First-principles data

TiNbI6 [No. 12]
functional: r2SCAN+U+rVV10
modulus of the Nb atomic spin moment with SO coupling: 1.27 μB
total spin magnetization with SOC: 1.99 μB per formula unit

BaAu3 [R-3m]
functional: DFT (r2SCAN)
phonon-limited in-plane resistivity ρ_ab at 300 K: 18.31 micro-ohm cm
300 K lattice-scattering resistivity along c: 179.3 micro-ohm cm
EPC constant λ: 0.424
electron mean free path at 300 K: 8.969 nm

LaAuSb2 [No. 139]
functional: r2SCAN+rVV10
incompressibility: 75 GPa

Ca3Pt2Ga2 [No. 57]
functional: DFT (r2SCAN)
average volume per atom: 22.3 Å3/atom